Computed values

We ran PET-MAD-S 1.6 (machine-learned potential) on tetragonal In3AlZn2Y6 in I4mm and found that its conventional cell volume is 594.7 Å³ and its number of formula units Z is 2. When orthorhombic Mn4TbSi2 in Cmmm is calculated with r²SCAN, the conventional cell volume (Z = 2) is 218.4 Å³. When orthorhombic MoCs3O4 in Pnma is calculated with r2SCAN+U, the cell volume V is 788.8 Å³ and the number of atoms in the cell is 32. When orthorhombic AlIn6As4Sb3 in Imm2 is calculated with LDA, the conventional cell volume is 820.9 Å³, the number of formula units Z is 2 and the volume per atom is 29.32 Å³. When cubic Co3Cr in Pm-3m is calculated with PBEsol, the cell volume (4 atoms) is 40.37 Å³. When SnGe3SSe3 in Pm is calculated with LDA, the conventional cell volume is 174.1 Å³ and the number of formula units Z is 1. We ran PBEsol on tetragonal InK4Cl5 in I4/m and found that its cell volume V (Z = 2) is 611.5 Å³. When HfCo2Si2 in I4/mmm is calculated with PBE, the conventional cell volume (Z = 2) is 133.5 Å³. We ran PET-OMAD-S+D3(BJ) (machine-learned potential) on hexagonal ZnS and found that its unit cell volume is 74.74 Å³ and its number of formula units Z is 2. We ran PBE on GaHF2 in P4/mmm and found that its unit cell volume (Z = 1) is 51.01 Å³. We ran r²SCAN on TlCa2TaO6 in R3 and found that its unit cell volume (hexagonal axes, 30 atoms) is 402.9 Å³. When hexagonal GaAgSc in P-62m is calculated with r²SCAN, the unit cell volume (Z = 3) is 165.2 Å³. We ran r2SCANh on cubic AlMg7Li7P8 in F-43m and found that its unit cell volume (Z = 4) is 1670 Å³. We ran r²SCAN on monoclinic Nb2Te2Se in P21/m and found that its unit cell volume (Z = 2) is 272.9 Å³ and its volume per atom is 27.29 Å³. When monoclinic PdCoCl4 in P2/m is calculated with r2SCAN+rVV10, the unit cell volume is 130.7 Å³ and the number of formula units Z is 1. When triclinic Mg2SiSeS3 in P1 is calculated with r²SCAN, the cell volume V (7 atoms) is 161.8 Å³. We ran r²SCAN on Ta5Ga2Sb in Fmmm and found that its conventional cell volume (64 atoms) is 1107 Å³. When monoclinic Sn2SiO4 in P2/c is calculated with r2SCAN+rVV10, the unit cell volume is 203.1 Å³ and the number of formula units Z is 2. We ran r²SCAN on tetragonal MnVSb in P4/nmm and found that its cell volume V (6 atoms) is 105.9 Å³. We ran r²SCAN on hexagonal SnGaHf4N2 in P-6m2 and found that its unit cell volume (8 atoms) is 127.8 Å³. When triclinic TiCu2O5 in P-1 is calculated with r²SCAN, the unit cell volume is 899.2 Å³ and the number of formula units Z is 10. When BaSrIn2N2 in Imma is calculated with HSE06, the unit cell volume (24 atoms) is 537.7 Å³. We ran r2SCAN+rVV10 on orthorhombic Ni2VSb3 in Cmcm and found that its unit cell volume (24 atoms) is 434.6 Å³. We ran rev-vdW-DF2 on Bi2SbTe3 in P-3m1 and found that its unit cell volume is 203.4 Å³, its number of formula units Z is 1 and its volume per atom is 33.90 Å³.